First-principles data

[DFT-HSE06] germanium, silicon-lithium pair (Si_Ge–Liᵢ) (remark: shallow levels aren't counted): charge state with the lowest formation energy at every EF in the gap = 1 e